When Rb₃U₂NpS₆ [No. 12] is calculated with r2SCAN+rVV10, the calculated band gap is 0.00 eV.